According to SevenNet-l3i5 (machine-learned potential), orthorhombic NaLaZr2O6 in #44 has a volume of the unit cell (20 atoms) of 278.9 Å³.
At the r²SCAN+rVV10 level, NbSe in I41md shows a unit cell volume (8 atoms) of 141.6 Å³ and a volume per atom of 17.70 Å³.
At the EAM (force field) level, A15 Mo3Pt in Pm-3n shows a volume of the conventional unit cell of 128.3 Å³ and a number of atoms in the cell of 8.
At the LDA level, In8Se7S in Pm shows a unit-cell volume (16 atoms) of 445.0 Å³ and a volume per atom of 27.81 Å³.
At the PBEsol level, trigonal KSrBiI6 in #149 shows a volume of the unit cell of 422.5 Å³, a number of formula units Z of 1 and a volume per atom of 46.95 Å³.
At the LDA level, hexagonal BN shows a volume of the unit cell of 35.14 Å³ and a number of formula units Z of 2.
According to PBE, Li2InGaO4 in P2/m has a cell volume V of 82.90 Å³ and a number of atoms in the cell of 8.
According to vdW-DF-cx, γ-GaSe has a cell volume (hexagonal axes, Z = 6) of 293.6 Å³ and a volume per atom of 24.47 Å³.
At the HSE06+D3(BJ) level, triclinic ZrAuBr6 in #2 shows a cell volume (8 atoms) of 227.4 Å³ and a volume per atom of 28.43 Å³.
According to r²SCAN+rVV10, rhombohedral Na2TlPuCl6 in #146 has a unit cell volume (hexagonal axes, 30 atoms) of 846.0 Å³ and a volume per atom of 28.20 Å³.
At the r²SCAN+rVV10 level, orthorhombic Na2SnHBr5 in #36 shows a volume of the unit cell (Z = 4) of 967.3 Å³.
According to r2SCAN, cubic Nb2Co3Rh3 in #229 has a conventional cell volume of 429.8 Å³, a number of formula units Z of 4 and a volume per atom of 13.43 Å³.
At the PBE+D3(BJ) level, trigonal In3GaSe4 in #156 shows a cell volume of 225.7 Å³, a number of formula units Z of 1 and a volume per atom of 28.21 Å³.
According to r2SCAN, monoclinic Li3Ag2Cl6 in #12 has a volume of the unit cell (Z = 2) of 442.9 Å³.
According to r2SCAN, rhombohedral Li2RhOsO6 in #146 has a cell volume (hexagonal axes, Z = 3) of 288.9 Å³.
According to SevenNet-l3i5 (machine-learned potential), orthorhombic Pb4Hf2Sb2O13 in #44 has a conventional cell volume (Z = 2) of 623.2 Å³.